Simulation summary

Compound  Symmetry  System  Method  Remark  Result
PtS  P42/m  -  r²SCAN + spin-orbit coupling  The undoped crystal's own electrons and holes change the coefficient by 10 μV/K or more up to 10¹⁹ per cm³ at 600 K and up to 10²⁰ at 900 K, and the second set's often at heavier doping and lower temperature too. Those values, of which some even have their sign reversed, hang on the gap, and on giving electrons and holes the same relaxation time. r2SCAN usually makes a gap too narrow. HSE06 gives these bands a gap of 1.19 eV  σaa/τ at zero doping and T = 300 K 0.0014 ×10¹⁸ per Ω m s; σaa/τ at zero doping and T = 600 K 0.22 ×10¹⁸ per Ω m s; σaa/τ at zero doping and T = 900 K 1.4 ×10¹⁸ per Ω m s; intrinsic electrical conductivity in the c direction divided by the relaxation time at room temperature 0.00060 ×10¹⁸ per Ω m s; intrinsic electrical conductivity in the c direction divided by the relaxation time at 600 K 0.12 ×10¹⁸ per Ω m s; intrinsic electrical conductivity in the c direction divided by the relaxation time at 900 K 0.88 ×10¹⁸ per Ω m s
NbIn  P4/mmm  -  r²SCAN+rVV10  -  heat of formation 0.0 eV/atom
CaAg₂TiS₄  No. 121  -  r²SCAN shifted to the HSE06 gap  -  computed optical absorption onset relative to Eg 0.21 eV; lowest photon energy with direct absorption coefficient α_dir ≥ 10 μm⁻¹ 2.89 eV; optical absorption coefficient for vertical transitions at a wavelength of 589 nm 0.00 per μm; ideal PCE at 0.5 μm absorber thickness (direct transitions only) 10.5 %
BaMg₂Se₃  No. 71  temp. 300 K  r²SCAN+rVV10  -  lattice thermal conductivity 2.4 W/m·K; isotopically pure κph 2.4 W/m·K; lattice thermal conductivity at a crystallite size of 100 nm 1.8 W/m·K; phonon thermal diffusivity 1.6 mm²/s; CV per unit volume 1.50 MJ/(m³ K); heat-capacity-weighted anharmonic phonon linewidth as a percentage of frequency 2.9